* EuPtGe (P213): r2SCAN bare Drude plasma energy 2.23 eV, lowest plasmon frequency 12.79 eV, solar absorptance at zero transmittance 49 %, visible transmittance T_vis at a film thickness of 10 nm 27 %, mean imaginary part of the interband dielectric function from 800 to 2500 nm 28
* Au4 Bi4 Sr3 (Immm): r2SCAN+rVV10 bare Drude plasma energy 3.37 eV, minimum Drude plasma frequency over polarization directions 1.57 eV, lowest plasmon frequency 11.26 eV, solar absorptance at zero transmittance 49 %, visible transmittance T_vis at a film thickness of 10 nm 27 %, hyperbolic bandwidth 0.00 eV
* Ti2Zn3 (I4/mmm): r2SCAN bare Drude plasma energy 4.58 eV, minimum Drude plasma frequency over polarization directions 2.93 eV, lowest plasmon frequency 14.93 eV, localised surface plasmon Q factor (−ε_1/ε_2) for 633 nm light 0.05, solar absorptance at zero transmittance 43 %, visible transmittance T_vis at a film thickness of 10 nm 27 %
* Au2 Cu6 Zn1 (C2/m): r2SCAN bare Drude plasma energy 6.64 eV, minimum Drude plasma frequency over polarization directions 6.23 eV, localised surface plasmon Q factor (−ε_1/ε_2) for 633 nm light 1.3, solar absorptance at zero transmittance 23 %, visible transmittance T_vis at a film thickness of 10 nm 36 %, hyperbolic bandwidth 0.00 eV
* Ca2 Cu5 Ga4 (Fmmm): r2SCAN bare Drude plasma energy 4.20 eV, minimum Drude plasma frequency over polarization directions 4.08 eV, lowest plasmon frequency 13.25 eV, localised surface plasmon Q factor (−ε_1/ε_2) for 633 nm light 0.49, solar absorptance at zero transmittance 35 %, visible transmittance T_vis at a film thickness of 10 nm 29 %
* N1 Sc2 Sn1 Ti1 (P4/mmm): r2SCAN bare Drude plasma energy 2.03 eV, minimum Drude plasma frequency over polarization directions 1.94 eV, lowest plasmon frequency 15.45 eV, solar absorptance at zero transmittance 51 %, visible transmittance T_vis at a film thickness of 10 nm 35 %, hyperbolic bandwidth 0.00 eV
* Al2 Li3 (R-3m): r2SCAN bare Drude plasma energy 5.35 eV, minimum Drude plasma frequency over polarization directions 5.20 eV, lowest plasmon frequency 1.19 eV, transparency window width above the plasmon energy 0.00 eV, solar absorptance at zero transmittance 45 %, visible transmittance T_vis at a film thickness of 10 nm 15 %
* Cu4 Sn1 Y1 (F-43m): r2SCAN bare Drude plasma energy 4.60 eV, lowest plasmon frequency 14.01 eV, localised surface plasmon Q factor (−ε_1/ε_2) for 633 nm light 0.38, solar absorptance at zero transmittance 36 %, visible transmittance T_vis at a film thickness of 10 nm 15 %, mean imaginary part of the interband dielectric function from 800 to 2500 nm 20